First-principles data

C5H16N2O10Te2V2 in P-1
functional: r2SCAN+U+rVV10
mean Bader charge (N): -1.16 e
mean Bader charge (H): 0.21 e
mean Bader charge (V): 2.27 e
mean Bader charge (C): 0.13 e
mean Bader charge (O): -1.11 e
mean Bader charge (Te): 2.45 e